compound  space group  functional  result
palladium sulfate  C2/c, monoclinic  r²SCAN+U  density 3.95 g/cm³; energy above competing phases -43 meV/atom
LiCuAl5  P4/mmm, tetragonal  DFT (r2SCAN)  volume 15.9 Å³ per atom